Simulation summary

According to r2SCAN+U shifted to the HSE06 gap, BaMnO3 [P-6m2] has a long-wavelength index of refraction of 2.27, an electronic dielectric constant of 5.16, an index of refraction n for 589 nm light of 2.38, a Δn (long-wavelength limit) of 0.154, a birefringence at 589 nm of 0.186 and an Abbe number of 15. At the r2SCAN shifted to the HSE06 gap level, RuSrNaO4 [I4mm, #107] shows a long-wavelength index of refraction of 2.46, an electronic dielectric constant of 6.04, an index of refraction n for 589 nm light of 2.81, a Δn (long-wavelength limit) of 0.128, a birefringence at 589 nm of 0.346 and a direct absorption edge (α = 1 μm⁻¹) of 2.52 eV. According to r2SCAN shifted to the HSE06 gap, K3Na(SeO3)2 [P-3m1] has a long-wavelength index of refraction of 1.65, an electronic dielectric constant of 2.74, an index of refraction n for 589 nm light of 1.68, a Δn (long-wavelength limit) of 0.105, a birefringence at 589 nm of 0.113 and an Abbe number of 40. At the r2SCAN+rVV10 shifted to the HSE06 gap level, C18H22CuN4O8 [P-1, #2] shows a long-wavelength index of refraction of 1.73, an electronic dielectric constant of 2.99, an index of refraction n for 589 nm light of 1.76, a Δn (long-wavelength limit) of 0.344, a birefringence at 589 nm of 0.378 and an Abbe number of 28. According to r2SCAN+rVV10 shifted to the HSE06 gap, C15H15N3OS [P-1] has a long-wavelength index of refraction of 1.91, an electronic dielectric constant of 3.65, an index of refraction n for 589 nm light of 2.02, a Δn (long-wavelength limit) of 0.505, a birefringence at 589 nm of 0.649 and an Abbe number of 9.9. At the r2SCAN shifted to the HSE06 gap level, AmAl3LaO7 [P21, #4] shows a long-wavelength index of refraction of 1.94, an electronic dielectric constant of 3.77, an index of refraction n for 589 nm light of 2.11, a Δn (long-wavelength limit) of 0.057, a birefringence at 589 nm of 0.171 and a direct absorption edge (α = 1 μm⁻¹) of 1.38 eV. At the r2SCAN shifted to the HSE06 gap level, AuCu3F8 [P-1, #2] shows a long-wavelength index of refraction of 1.73, an electronic dielectric constant of 3.00, an index of refraction n for 589 nm light of 1.82, a Δn (long-wavelength limit) of 0.240, a birefringence at 589 nm of 0.321 and an Abbe number of 8.0. According to r2SCAN+rVV10 shifted to the HSE06 gap, PuHIBr [R3m, #160] has a long-wavelength index of refraction of 2.11, an electronic dielectric constant of 4.43, an index of refraction n for 589 nm light of 2.17, a Δn (long-wavelength limit) of 0.085, a birefringence at 589 nm of 0.133 and an Abbe number of 18. According to r2SCAN shifted to the HSE06 gap, Pu3Cs4Si4O17 [C2/m, #12] has a long-wavelength index of refraction of 2.23, an electronic dielectric constant of 4.95, an index of refraction n for 589 nm light of 1.62, a Δn (long-wavelength limit) of 1.096, a birefringence at 589 nm of 0.698 and a direct absorption edge (α = 1 μm⁻¹) of 1.23 eV. According to r2SCAN shifted to the HSE06 gap, SrCu2(BO3)2 [I-42m] has a long-wavelength index of refraction of 1.73, an electronic dielectric constant of 3.00, an index of refraction n for 589 nm light of 1.76, a Δn (long-wavelength limit) of 0.210, a birefringence at 589 nm of 0.241 and an Abbe number of 31. At the r2SCAN shifted to the HSE06 gap level, MgB2S4 [P21/c, #14] shows a long-wavelength index of refraction of 2.22, an electronic dielectric constant of 4.92, an index of refraction n for 589 nm light of 2.29, a Δn (long-wavelength limit) of 0.045, a birefringence at 589 nm of 0.051 and an Abbe number of 25. At the r2SCAN+U shifted to the HSE06 gap level, WPbLiF8 [I-4, #82] shows a long-wavelength index of refraction of 1.68, an electronic dielectric constant of 2.84, an index of refraction n for 589 nm light of 1.71, a Δn (long-wavelength limit) of 0.066, a birefringence at 589 nm of 0.070 and an Abbe number of 36. According to r2SCAN+rVV10 shifted to the HSE06 gap, Cs2HfBrCl5 [I4mm] has a long-wavelength index of refraction of 1.78, an electronic dielectric constant of 3.18, an index of refraction n for 589 nm light of 1.82, a Δn (long-wavelength limit) of 0.017, a birefringence at 589 nm of 0.020 and an Abbe number of 33. At the r2SCAN shifted to the HSE06 gap level, AlBa3HO4 [Pnma, #62] shows a long-wavelength index of refraction of 1.88, an electronic dielectric constant of 3.55, an index of refraction n for 589 nm light of 1.92, a Δn (long-wavelength limit) of 0.020, a birefringence at 589 nm of 0.021 and an Abbe number of 34. At the r2SCAN+rVV10 shifted to the HSE06 gap level, K2AgSbS4 [Pnn2] shows a long-wavelength index of refraction of 2.21, an electronic dielectric constant of 4.90, an index of refraction n for 589 nm light of 2.38, a Δn (long-wavelength limit) of 0.094, a birefringence at 589 nm of 0.099 and a direct absorption edge (α = 1 μm⁻¹) of 2.48 eV. At the r2SCAN+rVV10 shifted to the HSE06 gap level, Bi3SeCl7 [P3m1] shows a long-wavelength index of refraction of 2.23, an electronic dielectric constant of 4.99, an index of refraction n for 589 nm light of 2.36, a Δn (long-wavelength limit) of 0.092, a birefringence at 589 nm of 0.111 and an Abbe number of 14. At the r2SCAN shifted to the HSE06 gap level, In2BiSrO6 [R3, #146] shows a long-wavelength index of refraction of 2.36, an electronic dielectric constant of 5.58, an index of refraction n for 589 nm light of 2.37, a Δn (long-wavelength limit) of 0.194, a birefringence at 589 nm of 0.297 and a direct absorption edge (α = 1 μm⁻¹) of 1.31 eV. According to r2SCAN+rVV10 shifted to the HSE06 gap, Cu2CdTe3O8Cl2 [P2/c] has a long-wavelength index of refraction of 1.98, an electronic dielectric constant of 3.90, an index of refraction n for 589 nm light of 2.02, a Δn (long-wavelength limit) of 0.121, a birefringence at 589 nm of 0.140 and an Abbe number of 28. At the r2SCAN+rVV10 shifted to the HSE06 gap level, SnLaCsBr6 [P312, #149] shows a long-wavelength index of refraction of 1.85, an electronic dielectric constant of 3.43, an index of refraction n for 589 nm light of 1.92, a Δn (long-wavelength limit) of 0.036, a birefringence at 589 nm of 0.048 and an Abbe number of 19. At the r2SCAN+rVV10 shifted to the HSE06 gap level, PdTeI2 [P-1, #2] shows a long-wavelength index of refraction of 3.95, an electronic dielectric constant of 15.6, an index of refraction n for 589 nm light of 4.27, a Δn (long-wavelength limit) of 1.024, a birefringence at 589 nm of 1.318 and a direct absorption edge (α = 1 μm⁻¹) of 1.21 eV. At the r2SCAN shifted to the HSE06 gap + spin-orbit coupling level, RbIF6 [R-3, #148] shows a long-wavelength index of refraction of 1.66, an electronic dielectric constant of 2.77, an index of refraction n for 589 nm light of 1.70, a Δn (long-wavelength limit) of 0.018, a birefringence at 589 nm of 0.014 and an Abbe number of 24. According to r2SCAN shifted to the HSE06 gap, CrLaSe3 [Pnma, #62] has a long-wavelength index of refraction of 3.33, an electronic dielectric constant of 11.1, an index of refraction n for 589 nm light of 3.69, a Δn (long-wavelength limit) of 0.255, a birefringence at 589 nm of 0.236 and a direct absorption edge (α = 1 μm⁻¹) of 1.30 eV. According to r2SCAN+rVV10 shifted to the HSE06 gap, KCs3S4 [Immm, #71] has a long-wavelength index of refraction of 1.83, an electronic dielectric constant of 3.36, an index of refraction n for 589 nm light of 1.90, a Δn (long-wavelength limit) of 0.193, a birefringence at 589 nm of 0.221 and a direct absorption edge (α = 1 μm⁻¹) of 2.80 eV. At the r2SCAN+rVV10 shifted to the HSE06 gap level, Sr8Ge3N4 [Cc, #9] shows a long-wavelength index of refraction of 3.03, an electronic dielectric constant of 9.20, an index of refraction n for 589 nm light of 3.64, a Δn (long-wavelength limit) of 0.169, a birefringence at 589 nm of 0.255 and a direct absorption edge (α = 1 μm⁻¹) of 1.10 eV. According to r2SCAN shifted to the HSE06 gap, MnPr2BaS5 [I4/mcm, #140] has a long-wavelength index of refraction of 2.55, an electronic dielectric constant of 6.51, an index of refraction n for 589 nm light of 2.78, a Δn (long-wavelength limit) of 0.023, a birefringence at 589 nm of 0.038 and a direct absorption edge (α = 1 μm⁻¹) of 2.42 eV. According to r2SCAN shifted to the HSE06 gap + spin-orbit coupling, YbCl2 [Pbca, #61] has a long-wavelength index of refraction of 1.86, an electronic dielectric constant of 3.47, an index of refraction n for 589 nm light of 1.93, a Δn (long-wavelength limit) of 0.009, a birefringence at 589 nm of 0.010 and an Abbe number of 15. According to r2SCAN shifted to the HSE06 gap, trigonal Ti5Na4O12 has a long-wavelength index of refraction of 2.12, an electronic dielectric constant of 4.51, an index of refraction n for 589 nm light of 2.20, a Δn (long-wavelength limit) of 0.058, a birefringence at 589 nm of 0.071 and an Abbe number of 21. According to r2SCAN shifted to the HSE06 gap, CaC2-type SrC2 has a long-wavelength index of refraction of 1.85, an electronic dielectric constant of 3.42, an index of refraction n for 589 nm light of 1.90, a Δn (long-wavelength limit) of 0.251, a birefringence at 589 nm of 0.290 and an Abbe number of 25. At the r2SCAN shifted to the HSE06 gap level, NpDyBa2O6 [C2/m, #12] shows a long-wavelength index of refraction of 1.97, an electronic dielectric constant of 3.88, an index of refraction n for 589 nm light of 2.01, a Δn (long-wavelength limit) of 0.016, a birefringence at 589 nm of 0.018 and an Abbe number of 38. At the r2SCAN+rVV10 shifted to the HSE06 gap level, CaCl2-type CaBr2 shows a long-wavelength index of refraction of 1.76, an electronic dielectric constant of 3.11, an index of refraction n for 589 nm light of 1.79, a Δn (long-wavelength limit) of 0.022, a birefringence at 589 nm of 0.023 and an Abbe number of 36. At the r2SCAN shifted to the HSE06 gap level, Sn3In2S7 [P21/m, #11] shows a long-wavelength index of refraction of 3.13, an electronic dielectric constant of 9.79, an index of refraction n for 589 nm light of 3.47, a Δn (long-wavelength limit) of 0.241, a birefringence at 589 nm of 0.553 and a direct absorption edge (α = 1 μm⁻¹) of 1.17 eV. According to r2SCAN+U shifted to the HSE06 gap, Cr3GaMn2O8 [R-3m, #166] has a long-wavelength index of refraction of 2.06, an electronic dielectric constant of 4.26, an index of refraction n for 589 nm light of 2.12, a Δn (long-wavelength limit) of 0.012, a birefringence at 589 nm of 0.013 and an Abbe number of 28.